First-principles data

Formula & Symmetry & Method & E$_{form}$ [eV atom⁻¹] \\
\hline
TiFeCoGa & F-43m & DFT-r2SCAN & -0.4 \\
In$_3$SbS$_4$ & #123 & r2SCAN+rVV10 & -0.4 \\